First-principles data

At the r²SCAN+rVV10 level, Sr2NiCuSb2 [P-6m2] shows a λ_dip (reflectance) of 410 nm and a R at the reflectance dip of 30 %.
At the r2SCAN level, NbRb₃F₆ [P-1, No. 2] shows a ΔE_hull of 47 meV/atom, a cohesive energy Ec of 4.42 eV/atom and a crystallographic density Dx of 3.90 g/cm3.
At the r2SCAN level, NaClF₂ [R-3m, No. 166] shows a volume per atom of 16.8 Å³/atom.
According to r2SCAN, the (100) surface of YNi4Al8 [I4/mmm] (ending in YAl4 over Al) has a WF of 4.12 eV.
At the r2SCAN level, iridium-193 Mössbauer spectra of PtIrB [P2₁/m, No. 11] shows an Ir IS vs. Ir metal of -0.24 mm/s.
At the HSE06 + SOC level, hole carriers in MoSb₂O₆ [P-1, No. 2] shows a 300 K Seebeck coefficient when doped to 1e+18 carriers per cubic centimeter of 625 uV/K, a 300 K Seebeck coefficient when doped to 1e+19 carriers per cubic centimeter of 427 uV/K, a 300 K Seebeck coefficient when doped to 1e+20 carriers per cubic centimeter of 233 uV/K and a 300 K Seebeck coefficient when doped to 1e+21 carriers per cubic centimeter of 63 uV/K.
According to r²SCAN+rVV10, AlInMgSe₄ [I-4, No. 82] (evaluated at temperature T = 300 K) has a lattice thermal conductivity κL in the a direction of 4.8 W/(m·K), a b-direction phonon thermal conductivity kph of 4.8 W/(m·K) and a c-axis lattice thermal conductivity of 7.1 W/(m·K).
According to r²SCAN+rVV10, ScSbS₃ [P2₁/m, No. 11] (evaluated at temperature T = 600 K) has a median speed of the phonons responsible for heat conduction along the easiest heat-flow direction of 2.0 km/s and a median relaxation time τ of the heat carriers in the direction of maximum thermal conductivity of 7.4 ps.